First-principles data

GFN1-xTB (tight binding) gives Ga7AlN8 (No. 156) a volume of the conventional unit cell (16 atoms) of 206.1 Å³ and a volume per atom of 12.88 Å³. rev-vdW-DF2 gives rhombohedral As a volume of the conventional unit cell (hexagonal axes, 6 atoms) of 132.9 Å³. DFT (PBE) predicts that KCl has a volume of the conventional unit cell (8 atoms) of 259.9 Å³. HSE06+D3 predicts that TlHoSe2 (No. 166) has a volume of the conventional unit cell (hexagonal axes, 12 atoms) of 326.4 Å³.